DFT results

* BiSbSi2O7 in C2: HSE06 hybrid DFT unit cell volume 300.1 Å³, number of atoms in the cell 22
* monoclinic PbYF₅ in C2/c: r2SCAN meta-GGA conventional cell volume (28 atoms) 392.0 Å³
* monoclinic Na₅Mn₆Pd₁₂O₃₆ in Cm: r²SCAN+U conventional cell volume 1525 Å³, number of formula units Z 2
* rhombohedral ScTaC in R3̄m: r2SCAN meta-GGA cell volume V (hexagonal axes) 275.9 Å³, number of atoms in the cell 18
* orthorhombic LaYMn₂Rh₂P₄ in C222: r2SCAN meta-GGA unit cell volume 315.5 Å³, number of atoms in the cell 20
* tetragonal PdCuGa₂ in P4/mmm: AM05 volume of the conventional unit cell 55.09 Å³, number of formula units Z 1
* graphite (C) in P63/mmc: r²SCAN+rVV10 volume of the conventional unit cell 34.76 Å³, number of atoms in the cell 4
* monoclinic ordered Hf₀.₂₅Zr₀.₇₅Sb₀.₅P₀.₅ in Cm: PET-OMAD-S (machine-learned potential) unit cell volume (16 atoms) 327.5 Å³
* orthorhombic Cd₃S₂Te in Cmc2₁: r2SCAN meta-GGA volume of the conventional unit cell (24 atoms) 679.6 Å³, volume per atom 28.32 Å³
* ZrBi2 in Pnnm: r²SCAN+rVV10 volume of the conventional unit cell (Z = 8) 644.4 Å³, volume per atom 26.85 Å³
* LiYb(CO3)2 in C2/c: r2SCAN meta-GGA unit cell volume (Z = 4) 402.4 Å³, volume per atom 10.06 Å³
* tetragonal NbNi₈RhAl₂ in P4/mmm: r2SCAN meta-GGA cell volume V 139.7 Å³, number of formula units Z 1
* orthorhombic SrRuO₃ in Cmcm: MACE-MPA-0 (machine-learned potential) cell volume V (20 atoms) 250.5 Å³
* rhombohedral AlCl₃F₆ in R3̄: HSE06 hybrid DFT volume of the unit cell (hexagonal axes, Z = 3) 647.7 Å³
* paramelaconite (Cu₄O₃): r²SCANh volume of the conventional unit cell (Z = 4) 329.8 Å³
* orthorhombic HfMoSi in Pnma: SevenNet-l3i5 (machine-learned potential) unit cell volume 199.9 Å³, number of atoms in the cell 12, volume per atom 16.66 Å³
* K2NiF4-type La₂NiO₄: r2SCAN meta-GGA unit cell volume 187.7 Å³, number of atoms in the cell 14, volume per atom 13.41 Å³
* trigonal NiAu₂In₂ in P3̄m1: PET-OMat-S (machine-learned potential) unit cell volume (5 atoms) 99.75 Å³
* tetragonal In₂SbP in P4̄m2: DFT (PBE) conventional cell volume 124.9 Å³, number of formula units Z 1, volume per atom 31.23 Å³
* monoclinic CrRh₅ in Cm: DFT (PBEsol) volume of the conventional unit cell (12 atoms) 157.8 Å³
* Mg2SiGeO6 in C2/m: HSE06 hybrid DFT cell volume V 171.3 Å³, number of formula units Z 2
* rhombohedral Ti₃CoPt₂Ge₃ in R32: PET-OMat-S (machine-learned potential) unit cell volume (hexagonal axes, 27 atoms) 403.8 Å³, volume per atom 14.96 Å³
* monoclinic Sn₃Ge₅Se₂Te₆ in Cm: DFT (PBEsol) cell volume 859.2 Å³, number of formula units Z 2
* body-centered cubic Ni: DFT (PBE) unit cell volume (2 atoms) 21.96 Å³
* rhombohedral CuGeSbSe in R3m: DFT (PBEsol) unit cell volume (hexagonal axes) 287.8 Å³, number of formula units Z 3
* orthorhombic NiIrCu in Cmcm: r2SCAN meta-GGA volume of the unit cell 146.4 Å³, number of formula units Z 4
* rhombohedral ordered AgGa₁.₅Al₁.₅ in R32: r²SCAN+SOC volume of the conventional unit cell (hexagonal axes, 24 atoms) 407.5 Å³
* trigonal Nb₆CN₂ in P312: optB88-vdW cell volume (Z = 1) 124.1 Å³
* tetragonal Hf₂N in P4₂/mnm: r2SCAN meta-GGA conventional cell volume (6 atoms) 92.16 Å³
* Ag2S3 in Fdd2: r2SCAN meta-GGA unit cell volume (Z = 8) 944.4 Å³, volume per atom 23.61 Å³
* Rb4CdP2 in R-3m: HSEsol cell volume V (hexagonal axes) 825.0 Å³, number of atoms in the cell 21
* tetragonal BaMnSbBi in I4/mmm: DFT (PBE) unit cell volume 507.0 Å³, number of formula units Z 4